First-principles data

Formula	Symmetry	Functional	Result
Al$_3$GaN$_4$	P$\bar{4}$3m, no. 215	r2SCAN meta-GGA	wavenumber of the lowest-lying optical phonon at the Brillouin zone centre (negative if imaginary) 247.2 cm-1; average lattice thermal conductivity at room temperature 127.2 W/mK; lattice thermal conductivity (κ$_{xx}$ + κ$_{yy}$ + κ$_{zz}$)/3 at room temperature with one isotope per element 133.7 W/mK
Cd$_2$Mg$_2$KSb$_3$	R$\bar{3}$m, no. 166	r2SCAN meta-GGA	wavenumber of the lowest-lying optical phonon at the Brillouin zone centre (negative if imaginary) 35.34 cm-1